{"compound": "Re2Cu8Al5", "space_group": "No. 164", "method": "r²SCAN+rVV10", "ΔEf [eV atom⁻¹]": -0.1}